First-principles data

compound & space group & theory & remark & total spin moment per formula unit [μB] \\
\hline
B1 C1 Gd1 Ni1 & P4/nmm, tetragonal & r2SCAN & the magnetic order is undecided & 7.05 \\